First-principles data

* copper iodide, freestanding sheet, bilayer, parallel stacking, I over I: PET-MAD-S 1.6+D3(BJ) (machine-learned potential) binding energy of the two layers 0.204 J/m²